formula, theory, magnetic moment per atom [μ_B/atom]
C15 TiCo2, r2SCAN, 0.69